DFT results

Calculations on La2Ni3IrSi4 (P-4m2) with r²SCAN yield an elastic constant (C11) of 245 GPa, an elastic constant (C12) of 63.5 GPa, an elastic constant (C13) of 103 GPa, an elastic constant (C33) of 198 GPa, an elastic constant (C44) of 103 GPa and an elastic constant (C66) of 50.4 GPa.
With r²SCAN, we obtain for Al3 Ni1 Y8 (P6_3mc) an elastic constant (C11) of 91.9 GPa, an elastic constant (C12) of 47.7 GPa, an elastic constant (C13) of 35.2 GPa, an elastic constant (C33) of 81.7 GPa and an elastic constant (C44) of 41.5 GPa.
With r²SCAN, we obtain for Au3 Ca2 Ga4 Ni1 (P-4m2) an elastic constant (C11) of 109 GPa, an elastic constant (C12) of 62.4 GPa, an elastic constant (C13) of 82.2 GPa, an elastic constant (C33) of 133 GPa, an elastic constant (C44) of 25.3 GPa and an elastic constant (C66) of 22.5 GPa.
With r²SCAN, we obtain for Ag1 Ga5 Sc6 (Cmmm) an elastic constant (C11) of 162 GPa, an elastic constant (C12) of 21.7 GPa, an elastic constant (C13) of 74.8 GPa, an elastic constant (C22) of 158 GPa, an elastic constant (C23) of 73.5 GPa and an elastic constant (C33) of 110 GPa.